Computed values

[r2SCAN] Mg₆IrAg₅ (space group Immm), 193Ir Mössbauer parameters: chemical isomer shift of Ir relative to iridium metal = 0.13 mm/s
[r2SCAN] Sr3FeN3 (space group P63/m), at 600 K: frequency at which the normalised accumulated lattice thermal conductivity reaches 50% = 45 cm-1, frequency at which the normalised accumulated lattice thermal conductivity reaches 90% = 120 cm-1
[MS-B86bl] Fe₅Pt₄ (space group I4/mmm): net magnetization = 1.80 μ_B/atom
[r²SCAN with HSE06 band edges] BaSbO₂Cl (space group Cmcm), Eu atom occupying a Sb lattice site (remark: further charges may be stable): no-phonon line energy for hole trapping by the defect in charge state -1 = 2.34 eV, relaxation energy for hole capture in charge state -1 = 0.61 eV, average phonon energy ⟨ħω⟩ for hole trapping at a defect of charge -1 = 43 meV, HR factor S, lower limit (h⁺ capture, charge state -1) = 13.9, classical activation barrier to radiationless hole capture at a centre of charge -1 = 1.24 eV, vertical emission energy for radiative hole capture by the -1 state = 1.74 eV
[r2SCAN] YSc₄As₅ (space group Immm): V/N = 21.4 Å³ per atom
[r2SCAN] Ca₄Rh₇P₆ (space group Im3̄m): average QTAIM atomic volume of Ca = 11.3 Å3, average QTAIM atomic volume of Rh = 17.0 Å3, average QTAIM atomic volume of P = 17.5 Å3
[r2SCAN] BiCu₃Ni₄O₁₂ (space group Im3̄): strain at ultimate tensile strength (UTS) = 16 %, theoretical tensile strength σ_max in the cubic [001] direction = 20.6 GPa
[HSE06] HoSCl (space group Pmmn) (remark: 4f levels left out): calculated direct gap Eg^dir = 3.82 eV
[r²SCAN+rVV10] Sc3OCl7 (space group P3m1): n-type DOS effective mass = 7.5 mₑ, effective density of states for electrons at room temperature = 5.2e+20 cm^-3, gap to the next-higher conduction band = 0.00 eV, hole effective mass mp* = 3.9 mₑ, valence band DOS mass = 16 mₑ, valence-band effective DOS at room temperature = 1.5e+21 cm^-3
[r2SCAN] Sr₂Pt₃ZnSn₄ (space group P4̄m2): electronic DOS at the Fermi energy = 0.39 per eV per atom
[r²SCAN+rVV10 with HSE06 band edges] WMoSe₄ (space group Cmm2), Eu atom occupying a W lattice site: E(0/1-) - E_VBM = 0.35 eV, E_CBM - E(0/1-) = 1.14 eV, E(1-/2-) - E_VBM = 0.72 eV, E_CBM - E(1-/2-) = 0.78 eV, E(2-/3-) - E_VBM = 1.36 eV, E_CBM - E(2-/3-) = 0.14 eV
[HSE06] β-Ga2O3 (space group C2/m), Ca on Ga's site next to Mg on Ga's site (remark: the host may rearrange around Ca_Ga–Mg_Ga(+1)): E(1+/0) - E_VBM = 0.67 eV, E_CBM - E(1+/0) = 3.52 eV
[r²SCAN+rVV10] C₁₄H₁₂Ag₂N₈S₂ (space group Aea2): electric field gradient Vzz at Ag = 6.36 ×10²¹ V/m², electric field gradient asymmetry η at the silver nucleus = 0.75, electric field gradient Vzz at S = 20.5 ×10²¹ V/m², electric field gradient asymmetry η at the sulfur nucleus = 0.18, modulus of the sulfur nuclear quadrupole coupling e²Qq/h = 34.4 MHz, S NQR frequency ν_NQR (highest line) = 17.3 MHz
[HSE06] IrCl₄F₆ (space group P2₁/c): calculated electronic band gap = 0.21 eV
[AFQMC on cohesion (against r²SCAN)] SrGeTeO₆ (space group P312): cohesive energy correction ΔE_coh from AFQMC = -0.03 eV per atom
[r²SCAN with HSE06 band edges] Zr2WO4(PO4)2 (space group Pbcn), C on O's site, site 8d at 0.07 0.35 0.87, in the growth that favours it most: formation energy E_f of the defect with charge +4 for a Fermi level at the top of the valence band = -3.26 eV, formation energy E_f of the defect with charge +3 for a Fermi level at the top of the valence band = -1.66 eV, formation energy E_f of the defect with charge +1 for a Fermi level at the top of the valence band = 2.95 eV, formation energy E_f of the defect with charge 0 for a Fermi level at the top of the valence band = 5.74 eV, formation energy E_f of the defect with charge -1 for a Fermi level at the top of the valence band = 9.01 eV, formation energy E_f of the defect with charge -2 for a Fermi level at the top of the valence band = 12.98 eV